DFT results

Q: What does DFT (r2SCAN) give for the (11-20) surface of ScHf (P-6m2)?
A: The work function is 3.2 eV.

Task: estimate the r2SCAN+rVV10 result for the (001) surface of InNbF₈ (P1, triclinic) (remark: from the mean of two unlike faces).
Answer: surface semilocal ionisation energy 9.62 eV and surface semilocal electron affinity 4.86 eV

Task: estimate the r2SCAN+rVV10 result for the (311) surface of V₂O₅ (C2/m, monoclinic) (top layer a half-occupied layer of O, then V, a half-occupied layer of O and O, from the bulk band edges).
Answer: surface electron affinity 6.6 eV
Experiment gives V2O5 (Pmmn) a surface electron affinity of 6.46 eV.

Task: estimate the r2SCAN with hybrid band edges, after melting in r2SCAN result for SiGe with an a-SiO₂ overlayer (remark: this method failed its lab check).
Answer: electron barrier 3.474 eV and hole barrier 5.475 eV

Q: What does DFT (PBEsol) give for Ga₆AsP₃Sb₂ (P1, triclinic)?
A: The longitudinal speed of sound in a polycrystal is 5.021 km/s, the transverse speed of sound in a polycrystal is 2.921 km/s and the elastic Debye temperature is 339.0 K.

Task: estimate the r2SCAN shifted to the HSE06 gap result for NaBaPdH3 (P63/mmc).
Answer: refractive index at long wavelengths 2.30, electronic permittivity 5.31, refractive index at 589 nm 2.50, birefringence at long wavelengths 0.227, birefringence at 589 nm 0.294 and onset of direct absorption at 1 per μm 2.89 eV

Task: estimate the PBEsol+U result for Ba5V5O14 (C2/m).
Answer: strongest infrared line 850 cm-1, strongest infrared line's intensity 4839 km/mol, total infrared intensity 21958 km/mol and highest polar longitudinal frequency 906 cm-1

Q: What does r2SCAN+rVV10 give for Na2UPuSe4 (P2/m)?
A: The sizes of spin moments (with spin-orbit coupling, U) is 2.41 μB, the sizes of spin moments (with spin-orbit coupling, Pu) is 4.78 μB and the net spin moment (with spin-orbit coupling) is 7.75 μB per formula unit.

Task: estimate the r2SCAN with HSE06 band edges result for Si on Al's site in Ga7AlAs8 (F-43m) (in the growth that favours it most) (remark: further charges may be stable).
Answer: formation energy with Fermi level at valence band top (charge +1) -0.40 eV, formation energy with Fermi level at valence band top (charge 0) 1.05 eV and formation energy with Fermi level at valence band top (charge -1) 3.23 eV

Task: estimate the DFT (r2SCAN) result for a neutral Hg vacancy (site 2 of 2) in Cd4Hg2Se3Te3 (Pm) (24-atom cell).
Answer: mean outward shift of the defect site's first shell of neighbours -0.244 Å and largest shift of a host atom 0.340 Å

Q: What does DFT (r2SCAN) give for Fe on Ti's site in tetragonal SrTiO3 (I4/mcm) (remark: sensitive to the host's soft mode; the perfect host can distort, which the reference lacks)?
A: The transition level above valence band (+1/-1) is 0.86 eV and the transition level above valence band (-1/-2) is 2.36 eV.

Task: estimate the DFT (r2SCAN) result for Ba₃Be₄Si₄B₄O₂₁ (Pmn2₁, orthorhombic).
Answer: formation energy -3.0 eV/atom

Q: What does DFT (PBEsol) give for Ca₃AlGa₂Si₂NbO₁₄ (C2, monoclinic) (remark: doubtful)?
A: The hole mass (harmonic mean over directions) is 3.413 m_e.

Q: What does DFT (r2SCAN) give for U2OsC2 (I4/mmm)?
A: The unscreened plasma energy of free electrons is 2.61 eV, the least unscreened plasma energy over polarisations is 0.63 eV, the lowest plasmon is 17.26 eV, the sunlight absorbed by an opaque piece is 42 %, the daylight through a 10 nm film is 20 % and the width of hyperbolic range is 0.00 eV.

Task: estimate the DFT (r2SCAN) result for the (001) surface of SrAgAl₆ (P4/mmm, tetragonal) (top layer a half-occupied layer of Sr, then Al).
Answer: tensile surface stress averaged over directions 1.9 N/m

Q: What does hybrid DFT (HSE06) give for NbCoRu₂ (P4/mmm, tetragonal)?
A: The calculated band gap is 0.0 eV.